r2SCAN shifted to the HSE06 gap run on Na3Sc3TiS8 (R-3m, no. 166) finished: refractive index at long wavelengths = 2.49, electronic permittivity = 6.18, refractive index at 589 nm = 2.95, birefringence at long wavelengths = 0.288, birefringence at 589 nm = 0.682, onset of direct absorption at 1 per μm = 2.05 eV
DFT-r2SCAN run on olivine Mn2GeS4, (010) surface, MnGeS2 termination above S, from the bulk band edges finished: surface ionization energy = 5.43 eV